First-principles data

| Formula | Symmetry | Method | Result |
|---|---|---|---|
| KCeSiS4 | P2_1, #4 | r2SCAN+rVV10 | spacing between the uppermost valence band and the next one of like spin 0.00 eV; absolute VBM↑–VBM↓ separation 1.49 eV |
| Sr2ZnO3 | Pnma, #62 | r2SCAN meta-GGA | position of the strongest Raman peak 530 cm⁻¹; integrated intensity of the strongest Raman line as a percentage of the total 11; absolute Raman scattering efficiency of the strongest line 14 ×10⁻⁹ per cm per sr; spectrally integrated Raman efficiency (all bands) 130 ×10⁻⁹ per cm per sr; mean optical dielectric constant 3.77 |